Calculated properties

According to SevenNet-0 (machine-learned potential), TiV3O8 (space group Pmm2) has a cell volume (Z = 2) of 251.3 Å³ and a volume per atom of 10.47 Å³. At the r2SCAN+rVV10 level, silver(I) fluoride (space group Pm-3m, #221) shows a unit cell volume of 25.82 Å³ and a number of formula units Z of 1. According to LAK, Pt6MgAl (space group Fm-3m) has a conventional cell volume (32 atoms) of 492.6 Å³. According to AM05, InAuTe2 (space group P3m1, #156) has a unit cell volume of 132.8 Å³ and a number of formula units Z of 1. At the r2SCAN+rVV10 level, GdSiI (space group P-3m1, #164) shows a volume of the conventional unit cell of 166.6 Å³ and a number of atoms in the cell of 6. According to r2SCAN+D4, Ag(C3H4N2)2(BF4) (space group P-1, #2) has a unit cell volume (48 atoms) of 497.8 Å³. According to DFT-PBEsol, SbRhF6 (space group R-3) has a cell volume V (hexagonal axes) of 362.0 Å³ and a number of formula units Z of 3. At the HSE03 level, Mo2Si (space group I4/mcm, #140) shows a volume of the conventional unit cell (12 atoms) of 171.1 Å³ and a volume per atom of 14.26 Å³.